Simulation summary

compound, symmetry, system, method, remark, result
Au2BiSe, R-3m, -, HSE06 hybrid DFT, -, density of states within about 0.2 eV of the Fermi energy 0.371 states/eV per atom; mean Fermi velocity ⟨vF⟩ 8.154 10⁵ m/s
monoclinic Ir₃La₆Pd, P2₁/m, -, r2SCAN meta-GGA, -, product of resistivity and electron mean free path along the least favourable axis 39.9 ×10⁻¹⁶ Ω m²
6H-Ba₃NiO₉Ru₂, -, at 600 K, r²SCAN+U, -, cubic anharmonic force as a percentage of the harmonic force at classical thermal displacements 24; percent of heat-carrying phonon scattering due to four-phonon processes 13; off-diagonal contribution to lattice thermal conductivity in percent 22
tetragonal Ag₂Ba₃Mg, P4/mmm, -, r2SCAN meta-GGA, -, mean Bader basin volume V_Bader of Ba 32.2 Å^3; mean Bader basin volume V_Bader of Mg 44.8 Å^3; mean Bader basin volume V_Bader of Ag 38.8 Å^3
HfMoN, P4/nmm, -, r2SCAN meta-GGA, -, product of resistivity and electron mean free path along the least favourable axis 15.5 ×10⁻¹⁶ Ω m²
tetragonal MgScSn₂, P4/mmm, -, r2SCAN meta-GGA, -, C11 75.0 GPa; C12 66.9 GPa; C13 45.9 GPa; C33 114 GPa; C44 14.2 GPa; C66 33.4 GPa
orthorhombic Co₆FeMn, Cmmm, -, GGA-PBEsol, doubtful, lattice parameter a 4.910 Å; b 13.78 Å; c 2.446 Å; theoretical density 9.317 g/cm^3; ⟨dNN⟩ 2.439 Å
tetragonal BiGa₂Mg₄, I4̄m2, -, r2SCAN meta-GGA, -, reflectance dip wavelength 580 nm; reflectance at the dip 61 %
P63/mmc WB2(0001) on P-3m1 PtS2(0001), -, -, r²SCAN+rVV10, -, minimum atom–atom distance between film and substrate 2.40 Å; interfacial dipole shift -0.59 eV
BiCu2F6, C2/m, -, HSE06 hybrid DFT, -, theoretical bandgap Eg for a single spin orientation 4.90 eV
cubic FeRhZr₂, Fm3̄m, -, PBEsol+DMFT, -, largest persistent d-electron local moment in the paramagnet 0.716 μ_B; maximum equal-time d-shell moment 1.869 μ_B; effective mass enhancement 1.540
trigonal Ga₂Lu₃O₁₈ScSr₉, P3̄c1, -, r2SCAN meta-GGA, -, elastic shear modulus 60 GPa; Young's modulus (Y) 151 GPa